Simulation summary

formula, space group, system, method, theoretical band gap [eV]
Cu₂CdSnTe₄, I4̄2m, "biaxial ε∥ = +2.4%, (110) plane", B3PW91, 0.7
Ba2HfSe4, P21/m, -, HSE06 hybrid DFT, 3.0
NiIr₄, I4/m, -, r2SCAN meta-GGA, 0.0
TiCoAl₄, -, "(010) surface slab, approximately 10 Å thick, indexed in the unit cell of the ordered structure", MVS, 0.0
K4Ta3NbO12, Im-3m, -2% biaxial strain in the (111) plane, r²SCAN+rVV10, 2.4
Fr₂BrCl₇, I4/mmm, -, HSE06 hybrid DFT, 2.9
InAl₃Sb₂As₂, R3m, -, WC, 0.0
BaAs₃, P2₁/c, "(100) slab, slab thickness = 12.9 Å", GGA-PBEsol, 1.0
zinc orthotellurate, P2₁/c, -, HSE06 hybrid DFT, 3.2
TlNpSe₂F, P2₁/m, -, r²SCAN+rVV10, 1.0
Ga₃BNSb₃, Amm2, -, HSE06 hybrid DFT, 0.0
KC2N3, P21/c, -, HSE06 hybrid DFT, 5.0
Zn2MgAl2, I4/mmm, -, r2SCAN meta-GGA, 0.0
PtGa₅, I4/mcm, -, r2SCAN meta-GGA, 0.0
Ag₂TiV₂Se₆, C2/m, -, HSE06 hybrid DFT, 0.2
Y₄RhSe₃, Cmmm, -, r2SCAN meta-GGA, 0.0
K2AuAlCl6, C2, -, HSE06 hybrid DFT, 5.3
Cu₂TeS₃, Cc, -, HSE06 hybrid DFT, 1.6
orthorhombic lanthanum yttrium oxide, Pnma, -, HSE06 hybrid DFT, 6.3
K₂CdSbH, P2₁/m, -, HSE06 hybrid DFT, 1.5
C10H18N8NiO2, P-1, -, HSE06 hybrid DFT, 3.0
Y₂CI₂, R3̄m, -, GLLB-SC, 1.4
Ba3YInSb4, Pnma, -, HSE06 hybrid DFT, 0.7
Tl2SI6, Fm-3m, -, r²SCAN+rVV10, 0.3